- Au5Ga2SnPb (Cm): vdW-DF-cx (remark: doubtful: it includes the strain energy of another functional's geometry) energy of mixing from Au5Ga2Sn2 and Au5Ga2Pb2 in the P-1 structure 1.826 meV/atom